HSE predicts that Ga4V2Zn (No. 139) has a cell volume V (14 atoms) of 215.8 Å³.
PET-OMat-S (machine-learned potential) gives 4H-Ge (No. 194) a cell volume V of 191.8 Å³ and a number of atoms in the cell of 8.
DFT-LDA gives Sc2S2Se (No. 164) a cell volume V of 128.3 Å³ and a number of atoms in the cell of 5.
r2SCAN+rVV10 gives CsSbBr6 (No. 12) a cell volume V (16 atoms) of 594.1 Å³ and a volume per atom of 37.13 Å³.
GGA-PBEsol gives Al4BSb5 (R3m) a cell volume V (hexagonal axes, 30 atoms) of 808.1 Å³ and a volume per atom of 26.94 Å³.
DFT-LDA gives W2GeSi3 (No. 39) a cell volume V (24 atoms) of 324.8 Å³.
r2SCAN+rVV10 predicts that AlCeTlS4 (No. 11) has a cell volume V (14 atoms) of 344.4 Å³.
GGA-PBEsol predicts that CoNiSi (F-43m) has a cell volume V (Z = 4) of 148.6 Å³ and a volume per atom of 12.39 Å³.
r2SCAN+rVV10+SOC predicts that BaPbBr4 (P-1) has a cell volume V (Z = 1) of 228.2 Å³ and a volume per atom of 38.03 Å³.
GGA-PBE predicts that Li5FeO4 (Aea2) has a cell volume V of 392.8 Å³ and a number of atoms in the cell of 40.
r²SCAN gives Pt5Ba8 (No. 38) a cell volume V of 911.6 Å³, a number of formula units Z of 2 and a volume per atom of 35.06 Å³.
GGA-PBEsol gives Cs4CdHgBr2 (Amm2) a cell volume V of 787.0 Å³ and a number of formula units Z of 2.